DFT results

At the r2SCAN+U level, melilite-type Sr₂MnSi₂O₇ (T/K = 300) shows a cubic anharmonic force as a percentage of the harmonic force at classical thermal displacements of 15, a % of heat-carrying phonon scattering from 4ph processes of 15 and a percentage of lattice thermal conductivity from wave-like tunnelling of 27. At the HSE06 level, Fe₃MnB₂ (iron manganese boride) (Fmm2) shows a magnetization M of 1.9 μB per atom. At the a hydrogen-like model (on r2SCAN's band mass) level, Se on As's site in Ga27As26N (P1) (remark: a hydrogen-like estimate) shows a depth of the defect donor level from the conduction band edge (HSE06 hybrid functional) of 0.01 eV and a deepest defect energy level above the VBM or below the CBM, whichever is closer (DFT-HSE06) of 0.01 eV. At the r2SCAN level, Y₂Ni₄InSi₃ (yttrium nickel indium silicide) (P4̄m2) shows a mean Bader charge on yttrium atoms of 1.75 e, a mean Bader charge on nickel atoms of -0.74 e, a mean Bader charge on indium atoms of 0.13 e and a mean Bader charge on silicon atoms of -0.23 e. At the r2SCAN level, Ca₂CdO₃ (calcium cadmium oxide) (Fddd) shows an E_f of -2.6 eV atom⁻¹. At the r2SCAN level, 67.5ZnO·13Ga₂O₃·14.2SnO₂·5.3In₂O₃ glass (remark: a learned potential made the glass) shows an ε(0) of 13.705. According to r2SCAN, InNbF₆ (indium niobium fluoride) (R3̄) has a conduction-band density-of-states effective mass of 16 m_0, a conduction-band effective DOS at 300 K of 1.6e+21 per cm³, a CB1–CB2 separation of 0.01 eV, a hole mass of 1.7 m_0, a hole DOS mass mdh of 3.4 m_0 and a 300 K effective density of valence-band states NV of 1.6e+20 per cm³. According to r2SCAN+rVV10, the MnS(100) (Fm3̄m)/Al₂O₃(112̄3) (R3̄c) interface has an interfacial work of separation of 1.39 J m⁻², a closest atomic contact across the interface of 2.10 Å and an interface dipole potential step ΔV of 0.906 eV. According to r2SCAN, Sc₄Ni₂GaGe₄ (scandium nickel gallium germanide) (C2/m) has a CIELAB lightness of 76, a CIELAB a* of 0.00, a b* of 3 and a chroma in the CIE L*a*b* colour space of 3. At the HSE06 with r2SCAN's spin-orbit shift level, PtSeS/GaGeTe bilayer shows a theoretical energy gap of GaGeTe of 1.58 eV and a theoretical energy gap of PtSeS of 2.11 eV. At the rVV10 level, CdI2-type HfSe₂ (strained +3% in shear between [11̄00] and [0001]) shows a minimum optical phonon frequency ω_min at the Γ point (imaginary modes negative) of 81.89 cm-1. At the r2SCAN level, Ca₂RhNbO₆ (calcium rhodium niobium oxide) (P2₁/c) shows a Nb rms displacement from equilibrium along a, ⟨u_a²⟩^(1/2), at 298 K of 0.056 Å, a √⟨u_b²⟩ of Nb at 298 K of 0.055 Å, an rms displacement of Nb along c at 298 K of 0.056 Å, an O rms displacement from equilibrium along a, ⟨u_a²⟩^(1/2), at 298 K of 0.077 Å, a √⟨u_b²⟩ of O at 298 K of 0.078 Å and an rms displacement of O along c at 298 K of 0.079 Å.